DFT results

At the PBE level, Mg3N in P6_3/mmc, hexagonal shows a cell volume (Z = 2) of 139.9 Å³.
At the AM05 level, WMoRuNi in Pmmm, orthorhombic shows a cell volume of 53.93 Å³ and a number of atoms in the cell of 4.
According to PBEsol, Hg4S2SeTe in Pmmm, orthorhombic (remark: doubtful) has a cell volume of 182.8 Å³ and a number of formula units Z of 1.
At the r²SCAN level, Nb6Mn6BeSi4B in P-62m, hexagonal shows a cell volume (18 atoms) of 247.5 Å³.
At the r²SCAN level, Co21B6Sb2 in Fm-3m, cubic shows a cell volume of 1158 Å³, a number of atoms in the cell of 116 and a volume per atom of 9.980 Å³.
At the PBEsol level, α-Ga2O3 shows a cell volume (hexagonal axes, 30 atoms) of 292.1 Å³.
According to HSE06, Ti2S in P6_3/mmc, hexagonal has a cell volume (6 atoms) of 94.25 Å³.
At the r²SCAN+rVV10 level, K2In3GaI6 in C2/m, monoclinic shows a cell volume of 977.5 Å³ and a number of formula units Z of 2.
According to PBEsol, Ag2HgGeSTe3 in Cm, monoclinic has a cell volume of 458.4 Å³ and a number of atoms in the cell of 16.
At the r²SCAN level, LiInPb2 in P2/m, monoclinic shows a cell volume of 107.3 Å³, a number of formula units Z of 1 and a volume per atom of 26.83 Å³.
At the rVV10 level, Mg3Cu2ZnO6 in Pm, monoclinic shows a cell volume of 146.0 Å³ and a number of atoms in the cell of 12.
According to PBEsol, ZrTi2V in P4/mmm, tetragonal has a cell volume of 67.98 Å³, a number of atoms in the cell of 4 and a volume per atom of 16.99 Å³.
At the PBEsol level, CsMgCuSe2 in Cmme, orthorhombic shows a cell volume (Z = 4) of 554.4 Å³.
According to r²SCAN, Fr2NaAsF6 in Fm-3m, cubic has a cell volume (Z = 4) of 730.0 Å³.
According to PBEsol, Rb2Mg8YLuSb8 in C2/m, monoclinic has a cell volume of 1159 Å³ and a number of formula units Z of 2.
According to r²SCAN, Ti4GaSn in C2/m, monoclinic has a cell volume of 206.3 Å³ and a number of formula units Z of 2.
At the optB86b-vdW level, BiTiO3Br in C2/m, monoclinic shows a cell volume (24 atoms) of 409.7 Å³.
According to r²SCAN, MgSiO3 in Ibam, orthorhombic has a cell volume of 558.2 Å³, a number of formula units Z of 8 and a volume per atom of 13.95 Å³.
According to LDA, NbCo4Pt in F-43m, cubic has a cell volume (Z = 4) of 279.6 Å³.
At the PBE level, ScZr2Si3 in P21/m shows a cell volume (Z = 2) of 214.4 Å³.
At the LDA level, zincblende BeSe in F-43m, cubic shows a cell volume of 132.1 Å³, a number of formula units Z of 4 and a volume per atom of 16.51 Å³.
At the r²SCAN+D3(BJ) level, TeAsI in P2_1/m, monoclinic shows a cell volume (Z = 2) of 197.5 Å³.
At the r²SCAN level, CaGaN in P4/mmm, tetragonal shows a cell volume (Z = 1) of 49.13 Å³ and a volume per atom of 16.38 Å³.
According to HSE06, BaCa2P2 in P-3m1, trigonal has a cell volume (5 atoms) of 154.2 Å³.